First-principles data

Formula	Symmetry	Method	Result
La4GeSbN	Cmcm	r2SCAN+rVV10	energy above hull 76 meV/atom; cohesive energy 5.26 eV/atom; states at Fermi level 0.54 per eV per atom; unenhanced Sommerfeld coefficient 8.96 mJ/(mol K²); density 6.40 g/cm³; formation energy with spin-orbit coupling -1.178 eV/atom
Sc4Rh3Al	P4/mmm	r²SCAN	energy above hull 58 meV/atom; cohesive energy 5.38 eV/atom; states at Fermi level 0.48 per eV per atom; unenhanced Sommerfeld coefficient 9.12 mJ/(mol K²); density 6.20 g/cm³
Sc2ZrCu3Al3	Amm2	r²SCAN	energy above hull 1 meV/atom; cohesive energy 4.51 eV/atom; states at Fermi level 0.50 per eV per atom; unenhanced Sommerfeld coefficient 10.62 mJ/(mol K²); density 5.05 g/cm³
ScPtAu2	I-4m2	r²SCAN	energy above hull 41 meV/atom; cohesive energy 4.94 eV/atom; states at Fermi level 0.29 per eV per atom; unenhanced Sommerfeld coefficient 2.68 mJ/(mol K²); density 15.46 g/cm³; formation energy with spin-orbit coupling -0.803 eV/atom
Sc3Sn	I4/mmm	r²SCAN	energy above hull 55 meV/atom; cohesive energy 4.29 eV/atom; states at Fermi level 0.95 per eV per atom; unenhanced Sommerfeld coefficient 8.92 mJ/(mol K²); density 4.58 g/cm³; formation energy with spin-orbit coupling -0.455 eV/atom
Zr4Cu3Au	Pmm2	r²SCAN	energy above hull 53 meV/atom; cohesive energy 4.96 eV/atom; states at Fermi level 0.91 per eV per atom; unenhanced Sommerfeld coefficient 17.12 mJ/(mol K²); density 8.59 g/cm³; formation energy with spin-orbit coupling -0.246 eV/atom
Zr4C2S	R-3m	r²SCAN	energy above hull 42 meV/atom; cohesive energy 7.01 eV/atom; states at Fermi level 0.37 per eV per atom; unenhanced Sommerfeld coefficient 6.02 mJ/(mol K²); density 6.10 g/cm³
Sr2MgIr4Sn3	P-4m2	r²SCAN	energy above hull 25 meV/atom; cohesive energy 4.87 eV/atom; states at Fermi level 0.38 per eV per atom; unenhanced Sommerfeld coefficient 8.9 mJ/(mol K²); density 10.1 g/cm³; formation energy with spin-orbit coupling -0.490 eV/atom
Sr4TlSb3O	I4/mcm	r2SCAN+rVV10	energy above hull 4 meV/atom; cohesive energy 3.82 eV/atom; states at Fermi level 0.16 per eV per atom; unenhanced Sommerfeld coefficient 3.33 mJ/(mol K²); density 5.65 g/cm³; formation energy with spin-orbit coupling -1.449 eV/atom
Ti4ZnSn	Pmmn	r²SCAN	energy above hull 101 meV/atom; cohesive energy 4.13 eV/atom; states at Fermi level 0.39 per eV per atom; unenhanced Sommerfeld coefficient 5.46 mJ/(mol K²); density 6.01 g/cm³; formation energy with spin-orbit coupling -0.215 eV/atom
Rb2KMgF6	I4/m	r²SCAN	energy above hull 83 meV/atom; cohesive energy 3.83 eV/atom; states at Fermi level 1.27 per eV per atom; unenhanced Sommerfeld coefficient 29.9 mJ/(mol K²); density 3.30 g/cm³
TlSr4Al2O9	I4/mmm	r²SCAN	energy above hull 11 meV/atom; cohesive energy 5.35 eV/atom; states at Fermi level 0.23 per eV per atom; unenhanced Sommerfeld coefficient 8.6 mJ/(mol K²); density 5.93 g/cm³; formation energy with spin-orbit coupling -2.717 eV/atom
La5Ge3	I4/mcm	r²SCAN	energy above hull 44 meV/atom; cohesive energy 4.73 eV/atom; states at Fermi level 0.90 per eV per atom; unenhanced Sommerfeld coefficient 16.96 mJ/(mol K²); density 6.49 g/cm³
Ga6Al	P4/mmm	r²SCAN	energy above hull 118 meV/atom; cohesive energy 2.83 eV/atom; states at Fermi level 0.36 per eV per atom; unenhanced Sommerfeld coefficient 5.95 mJ/(mol K²); density 5.84 g/cm³
La4FeCl5	C2/m	r2SCAN+rVV10	energy above hull 48 meV/atom; cohesive energy 4.73 eV/atom; states at Fermi level 0.13 per eV per atom; unenhanced Sommerfeld coefficient 3.1 mJ/(mol K²); density 5.07 g/cm³
Y5Mg2Ni2	Cmce	r²SCAN	energy above hull 94 meV/atom; cohesive energy 3.83 eV/atom; states at Fermi level 0.78 per eV per atom; unenhanced Sommerfeld coefficient 16.56 mJ/(mol K²); density 4.40 g/cm³